DFT results

| formula | space group | case | method | remark | result |
|---|---|---|---|---|---|
| monoclinic Ta2TeSe2 | P21/m | - | HSE06 | - | calculated band-gap energy (incl. SOC) 0.00 eV |
| PdIn5S8 | F-43m | - | r2SCAN | - | log-log slope of magnetic moment versus volume 0.18; hydrostatic bulk modulus 77.2 GPa |
| 1T-HfS2 | P-3m1 | Cl on S's site, in the growth that favours it most | r2SCAN+rVV10 with HSE06 band edges | further charges may be stable | defect formation energy ΔHD,q (q = +1, EF = EV) -1.40 eV; defect formation energy ΔHD,q (q = 0, EF = EV) 0.44 eV |
| NaAg2SbBr6 | R3 | neutral Br vacancy (site 1 of 2), 30-atom cell | r2SCAN | - | total magnetic moment per cell 1 Bohr magnetons; largest atomic spin magnetic moment 0.410 Bohr magnetons |
| LaOI on BiTeBr | - | - | r2SCAN+rVV10 | - | interlayer binding energy per unit area 9.31 meV/Å²; interlayer separation 3.62 Å; interface dipole Δ -0.0223 eV |
| triclinic Rb2SbCl3F2 | P-1 | - | r2SCAN+rVV10 | - | occupation n_4p per Rb atom 6.0; occupied Rb 4p band center relative to the valence band maximum -9.62 eV; occupation n_5s per Sb atom 1.8; occupied Sb 5s band center relative to the valence band maximum -6.86 eV; occupation n_5p per Sb atom 1.4; occupied Sb 5p band center relative to the valence band maximum -4.59 eV |
| SrTaO2N | Ama2 | - | r2SCAN | - | hydrostatic bulk modulus 187 GPa |
| Fm-3m Li2S(111) on I4/mmm Ca4Sb2O(001) | - | - | r2SCAN+rVV10 | - | W_sep 0.487 J/m²; shortest interatomic distance across the interface 2.80 Å; interface dipole Δ -0.885 eV |
| tetragonal AlNb | I41/amd | - | PET-OMat-S (machine-learned potential) | - | ΔEf -0.2 eV per atom |
| tetragonal PbRaBr4 | P4/mmm | - | r2SCAN+SOC | - | Eg (r2SCAN+SOC) 2.53 eV |
| hexagonal Cs2CO3 | P63/mmc | - | HSE06 | - | calculated Eg (direct) 4.89 eV; calculated band-gap energy (incl. SOC) 4.89 eV |
| tetragonal TiAl3(001) on a cubic YNiBi(110) substrate | - | - | r2SCAN+rVV10 | this method failed a lab check: work of separation | W_sep 2.33 J/m² |
| PrAgSn | P63mc | - | r2SCAN+SOC | The undoped crystal's own electrons and holes change the coefficient by 10 μV/K or more up to 10²⁰ per cm³ at 300 K, up to 10²⁰ at 600 K and up to 10²⁰ at 900 K, and the second set's often at heavier doping and lower temperature too. Those values, of which some even have their sign reversed, hang on the overlap, and on giving electrons and holes the same relaxation time. r2SCAN can close a real gap. In the DFT code and without spin-orbit coupling, HSE06 gives these bands no gap | intrinsic thermopower at 300 K -21 μV/K; intrinsic thermopower at 600 K -30 μV/K; intrinsic thermopower at 900 K -31 μV/K |
| KNa2YSi6O15 | Imma | K vacancy | r2SCAN with HSE06 band edges | further charges may be stable | PL band width W(300 K) for electron capture by the 0 state 0.87 eV |
| orthorhombic Ti2CaBaO6 | Amm2 | - | r2SCAN | signs depend on the cell's orientation | ionic Pockels coefficient r42 -14.3 pm/V; ionic Pockels coefficient r51 -14.2 pm/V; ionic Pockels coefficient r23 -4.81 pm/V; ionic Pockels coefficient r13 -4.56 pm/V; ionic Pockels coefficient r33 -3.08 pm/V |
| (112)-oriented triclinic Nb2Cu3O8 surface | P-1 | outermost layer O, subsurface O, from the bulk band edges | r2SCAN | - | surface ionization potential 7.6 eV |
| cubic MnCs2F6 | Fm-3m | - | r2SCAN+U | - | mean atomic spin moment of manganese including its induced spin density 3 Bohr magnetons |
| rhombohedral ThLaB4C2 | R-3m | - | r2SCAN | - | bulk modulus B0 160 GPa |
| monoclinic Ba2AgB2O6 | C2/m | - | r2SCAN | - | mean force-constant self-term for Ag 205 N/m; mean force-constant self-term for Ba 97 N/m; mean force-constant self-term for B 581 N/m; mean force-constant self-term for O 274 N/m |
| rhombohedral LaRhB2O6 | R-3 | - | r2SCAN | - | occupation n_5d per La atom 1.0; occupied La 5d band center relative to the valence band maximum -4.51 eV; occupation n_4f per La atom 0.2; occupied La 4f band center relative to the valence band maximum -3.18 eV; occupation n_4d per Rh atom 7.3; occupied Rh 4d band center relative to the valence band maximum -1.87 eV |
| tetragonal ordered Au3In0.75Ga0.25 | P4/mmm | - | r2SCAN | - | occupation n_5d per Au atom 9.7; occupied Au 5d band centre relative to EF -4.75 eV; occupation n_5s per In atom 1.3; occupied In 5s band centre relative to EF -6.29 eV; occupation n_5p per In atom 2.4; occupied In 5p band centre relative to EF -4.31 eV |
| monoclinic Pb2GeSe4O12 | P21/c | - | r2SCAN | without LO-TO splitting | highest phonon wavenumber at q = 0 (without LO–TO splitting) 833 cm⁻¹ |
| Co(0001) on Li3PO4(110) (lithiophosphate structure) | - | - | r2SCAN+rVV10 with HSE06 band edges | - | Schottky barrier height for electrons 4.89 eV |
| orthorhombic Zn5Ir2La | Immm | - | r2SCAN | - | spectral reflectance R(λ) at 450 nm 56 %; spectral reflectance R(λ) at 550 nm 62 %; spectral reflectance R(λ) at 633 nm 67 %; spectral reflectance R(λ) at 650 nm 68 % |